{"compound": "WSnCu₆S₈", "space_group": "#216", "system": "substitutional N impurity at the S site (N_S), crystallographic site 16e at (0.88, 0.88, 0.88), synthesis conditions most favoring the defect", "method": "r2SCAN with HSE06 band edges", "formation energy with Fermi level in mid gap [eV]": 2.23}